compound & space group & case & functional & result \\
\hline
Co2SiO4 & Pnma & - & r2SCAN+U and HSE06 & highest polar longitudinal frequency 1034 cm-1 \\
CaBe2Se3 & Cc & (11-2) surface & r²SCAN & surface energy 0.43 J/m² \\
barium manganese indium telluride Ba₂MnInTe₅ & Cmc2₁ & - & HSE06 & calculated gap of one spin 1.72 eV \\
YGeS & #129 & - & r²SCAN & interband ε2 (3 eV) 5.5; interband ε2 (5 eV) 5.8 \\
Sc2Cr2Co15 & R-3m & - & r²SCAN & states at the Fermi level 0.88 per eV per atom \\
TaNb$_{2}$Sn & #40 & - & r²SCAN & electrons per atom (filled shells, Ta 5d) 4.0; band centre from the Fermi level (filled shells, Ta 5d) -1.82 eV; electrons per atom (filled shells, Nb 4d) 4.3; band centre from the Fermi level (filled shells, Nb 4d) -1.79 eV; electrons per atom (filled shells, Sn 5s) 1.2; band centre from the Fermi level (filled shells, Sn 5s) -8.40 eV \\
Y$_{2}$Cu$_{15}$Al$_{2}$ & #166 & - & r²SCAN & field gradient Vzz (Y) -0.20 ×10²¹ V/m²; field gradient's asymmetry (Y) 0.00; field gradient Vzz (Al) -0.79 ×10²¹ V/m²; field gradient's asymmetry (Al) 0.00; quadrupole coupling size (Al) 2.82 MHz; highest NQR line (Al) 0.845 MHz \\
Hf$_{3}$NbC$_{4}$ & #166 & - & r²SCAN & shear modulus 206 GPa; Young's modulus 490 GPa; Poisson ratio 0.19; density 11.6 g/cm³; hydrostatic bulk modulus 262 GPa; universal anisotropy index 0.02 \\
Cr$_{3}$Sb(PO$_{4}$)$_{6}$ & #1 & - & r2SCAN+U & elastic constant (C24) 6.5 GPa; elastic constant (C25) 0.0 GPa; elastic constant (C26) -1.7 GPa; elastic constant (C34) 0.9 GPa; elastic constant (C35) -3.6 GPa; elastic constant (C36) 2.2 GPa \\
Ba2HfTiSe6 & R-3m & - & r2SCAN+rVV10 & nearest neighbours (Ti–Se) 2.50 Å; nearest neighbours (Hf–Se) 2.59 Å; nearest neighbours (Ba–Se) 3.58 Å \\
C$_{6}$H$_{9}$N$_{3}$O$_{5}$ & #2 & - & r2SCAN+rVV10 & electron mass (at 22° from [1−1−1]) 3.9 m_e; electron mass (at 8° from [110]) 4.3 m_e; electron mass (at 16° from [01−1]) 8.9 m_e \\
HfMnSb2 & P-3m1 & - & r²SCAN & states at the Fermi level per eV per atom of its element (Hf 5d) 0.64; states at the Fermi level per eV per atom of its element (Mn 3d) 0.32; states at the Fermi level per eV per atom of its element (Sb 5s) 0.012; states at the Fermi level per eV per atom of its element (Sb 5p) 0.22 \\